* wurtzite GaN [P63mc], Fe on Ga's site: r2SCAN with HSE06 band edges no. of unpaired e⁻ (charge +2) 3, no. of unpaired e⁻ (charge +1) 4, no. of unpaired e⁻ (charge 0) 5, no. of unpaired e⁻ (charge -1) 4
* triclinic In2SiS3 [#2]: r2SCAN with spin–orbit coupling (remark: The undoped crystal's own electrons and holes change the coefficient by 10 μV/K or more up to 10¹⁸ per cm³ at 900 K, and the second set's often at heavier doping and lower temperature too. Those values hang on the gap, and on giving electrons and holes the same relaxation time. r2SCAN usually makes a gap too narrow. HSE06 gives these bands a gap of 1.02 eV) Seebeck coefficient along the maximum-conductivity direction at zero doping and T = 600 K -258 uV/K, Seebeck coefficient along the maximum-conductivity direction at zero doping and T = 900 K -177 uV/K, intrinsic thermopower along the second most conductive direction at 600 K 332 uV/K, intrinsic thermopower along the second most conductive direction at 900 K 256 uV/K, intrinsic thermopower along the third most conductive direction at 600 K 217 uV/K, intrinsic thermopower along the third most conductive direction at 900 K 153 uV/K